First-principles data

## YNiP (P6_3/mmc, no. 194)
r2SCAN results
width of hyperbolic range: 0.00 eV
mean interband ε2 from 800 to 2500 nm: 16

## Ba2Zn15Ga2 (R-3m, no. 166)
r2SCAN results
width of hyperbolic range: 0.00 eV
mean interband ε2 from 800 to 2500 nm: 70

## Sr2Pt4InGe3 (P-4m2, no. 115)
r2SCAN results
width of hyperbolic range: 0.00 eV
mean interband ε2 from 800 to 2500 nm: 38

## LaGaGe2 (P4/mmm)
r2SCAN results
width of hyperbolic range: 0.00 eV
mean interband ε2 from 800 to 2500 nm: 62

## Ca5Zn4In (P4/mmm, no. 123)
r2SCAN results
width of hyperbolic range: 0.00 eV
mean interband ε2 from 800 to 2500 nm: 10

## TmRh2Ge2 (I4/mmm, no. 139)
r2SCAN results
width of hyperbolic range: 0.00 eV
mean interband ε2 from 800 to 2500 nm: 31

## YNi3Al2 (P6/mmm)
r2SCAN results
width of hyperbolic range: 0.00 eV
mean interband ε2 from 800 to 2500 nm: 31

## Y3Rh2Au (P4/mmm, no. 123)
r2SCAN results
width of hyperbolic range: 0.00 eV
mean interband ε2 from 800 to 2500 nm: 27